Computed values

Task: estimate the r²SCAN result for Ba2SrBiO6 (space group R-3).
Answer: volume of the conventional unit cell (hexagonal axes) 518.1 Å³ and number of atoms in the cell 30

Q: What does r²SCAN give for tetragonal LiCu5Si2 (space group P4/mmm)?
A: The unit cell volume is 92.88 Å³ and the number of formula units Z is 1.

Q: What does r²SCAN give for orthorhombic Bi2Se2S (space group Pnma)?
A: The cell volume (20 atoms) is 561.6 Å³.

Task: estimate the rev-vdW-DF2 result for monoclinic Mo2SSe3 (space group Pm).
Answer: unit cell volume 122.1 Å³, number of formula units Z 1 and volume per atom 20.35 Å³